Calculated properties

## monoclinic Tm₂Mo₃Si₄ (P2₁/c)
r²SCAN results
unscreened plasma frequency: 1.42 eV
r.m.s. Fermi speed: 2.18 ×10⁵ m/s
bulk resistivity × electron mean free path: 59.0 ×10⁻¹⁶ Ω m²
minimum plasma frequency: 1.29 eV
maximum plasma frequency: 1.54 eV
product of bulk resistivity and mean free path (ρ0λ) along the optimal axis: 51.0 ×10⁻¹⁶ Ω m²